Simulation summary

PET-MAD-S 1.6 (machine-learned potential) predicts that trigonal SnSi3 in P3m1 (under uniaxial strain of +3.6% in the [1-100] direction) has a minimum optical phonon frequency ω_min at the Γ point (imaginary modes negative) of 82.52 cm⁻¹.